According to r2SCAN+rVV10, La3ScS6 (P21/m, monoclinic) has a ΔHf of -2.42 eV atom⁻¹.

At the hybrid DFT (HSE06) level, Na3Au(S2O3)2·2H2O (P21/c, monoclinic) shows a calculated bandgap of 4.58 eV.

At the r2SCAN+rVV10 and r2SCAN level, Ba2AuAs (Fm-3m) shows an electron polaron coupling constant α of 0.373, a stabilisation energy of the electron polaron of 6.9 meV, a m*_pol (electron) of 0.17 m₀ and a mean LO phonon frequency ωLO of 18 meV.

According to DFT (r2SCAN), monoclinic FeAsO4 (P21/c) has a calculated bandgap of 2.22 eV.

According to hybrid DFT (HSE06), Ca2MgScAlSiS8 (P21/m, monoclinic) has a calculated smallest direct band-gap energy Eg,dir of 3.57 eV.

At the DFT (r2SCAN) level, KTlRuF6 (I-4m2, tetragonal) shows a convex hull distance ΔE_hull of 23 meV atom⁻¹, an atomization energy per atom of 3.92 eV atom⁻¹, a calculated density of 5.07 g/cm3 and a formation enthalpy with spin-orbit coupling of -2.288 eV atom⁻¹.

According to DFT (r2SCAN), Ti2VS4 (C2/m, monoclinic) has a ρλ along the worst axis of 87.4 ×10⁻¹⁶ Ω m².

At the DFT (r2SCAN) level, the (010) face of Ti3SnO8 (Immm, orthorhombic) (terminated by 2 O, with Ti3SnO4 beneath) shows a surface energy γ of 0.86 J/m2.